| crystal | symmetry | functional | result |
|---|---|---|---|
| hexagonal O3PtRa | P63mc | r2SCANh | unit cell volume (10 atoms) 162.8 Å³ |
| cubic C6Cs2LiN6Ru | Fm-3m | SevenNet-0 (machine-learned potential) | unit cell volume (64 atoms) 1279 Å³ |
| orthorhombic HfO8Zr3 | Amm2 | DFT (PBE) | unit cell volume 275.2 Å³; number of formula units Z 2; volume per atom 11.47 Å³ |
| VPt8 | I4/mmm | DFT (PBE) | unit cell volume (Z = 2) 275.4 Å³ |
| Co3Zn2Si | P-3m1 | DFT (PBEsol) | unit cell volume (6 atoms) 65.42 Å³ |
| hexagonal close-packed Tm | - | r2SCAN+D4 | unit cell volume 60.62 Å³; number of atoms in the cell 2; volume per atom 30.31 Å³ |
| CoFe2O4 | Imma | r2SCANh | unit cell volume 290.9 Å³; number of formula units Z 4 |
| orthorhombic BaO6PbSnTi | Pmmm | GAM | unit cell volume (Z = 1) 137.9 Å³; volume per atom 13.79 Å³ |
| orthorhombic GaGeMn | Fmmm | r2SCAN meta-GGA | unit cell volume (Z = 8) 377.9 Å³ |
| tetragonal ordered Cd0.25Hg0.75TlCl | I-42m | r2SCAN meta-GGA | unit cell volume 715.8 Å³; number of atoms in the cell 24; volume per atom 29.82 Å³ |
| tetragonal Al5Ru2Ta | I4/mmm | DFT (PBEsol) | unit cell volume (16 atoms) 235.8 Å³ |
| rhombohedral BrFRb | R-3m | r2SCAN+rVV10 | unit cell volume (hexagonal axes, 18 atoms) 560.5 Å³; volume per atom 31.14 Å³ |
| tetragonal O4TiV | I41md | DFT (PBEsol) | unit cell volume 240.9 Å³; number of formula units Z 4; volume per atom 10.04 Å³ |
| hexagonal CNb2Si | P63/mmc | r2SCAN meta-GGA | unit cell volume (8 atoms) 111.4 Å³ |
| tetragonal CaLi2O | P4/nmm | r2SCAN meta-GGA | unit cell volume (24 atoms) 415.7 Å³ |
| tetragonal CuGaMg2S4 | I-42m | r2SCANh | unit cell volume 329.3 Å³; number of atoms in the cell 16 |